DFT results

Q: What does r2SCAN+U give for MnCdO$_{2}$ [P3m1, no. 156]?
A: The magnetic moment per formula unit is 0.00 μB.

Q: What does DFT-r2SCAN give for Au$_{2}$Rh$_{3}$Zr [P-3m1, no. 164]?
A: The total magnetic moment is 0.00 μB/formula unit.

Task: estimate the DFT-r2SCAN result for Li$_{2}$K$_{5}$Te$_{2}$ [P4/nmm, no. 129].
Answer: magnetic moment per formula unit 0.00 μB

Task: estimate the DFT-r2SCAN result for Ca$_{2}$BaN$_{2}$ [P-3m1, no. 164].
Answer: net magnetic moment 0.00 μB/formula unit

Task: estimate the DFT-r2SCAN result for Be$_{4}$Si$_{11}$H$_{21}$ [P-1, no. 2].
Answer: magnetic moment 0.00 μB per formula unit

Q: What does r2SCAN+U+rVV10 give for MoAg$_{2}$Cl$_{4}$ [P4/mcc, no. 124]?
A: The net moment per formula unit is 0.00 μB.

Q: What does DFT-HSE06 give for Al$_{11}$Lu$_{5}$Cs$_{16}$O$_{32}$ [P1, no. 1]?
A: The net moment per formula unit is 0.00 μB.

Q: What does r2SCAN+rVV10 give for Ga$_{3}$CsSb$_{4}$ [C222, no. 21]?
A: The net magnetic moment is 0.00 μB/formula unit.

Task: estimate the DFT (LDA) result for Bi$_{2}$YO$_{4}$Cl [P4/mmm, no. 123].
Answer: magnetic moment 0.00 μB per formula unit

Task: estimate the r2SCAN+rVV10 result for RuF2I2 [Cmmm].
Answer: magnetic moment per formula unit 0.00 μB

Task: estimate the r2SCAN+U result for FeLi$_{2}$CsF$_{6}$ [R-3m, no. 166] (remark: the magnetic order is undecided).
Answer: magnetic moment 0.00 μB per formula unit

Task: estimate the DFT-r2SCAN result for Nb$_{2}$B [I4/mcm, no. 140].
Answer: total magnetic moment 0.00 μB per formula unit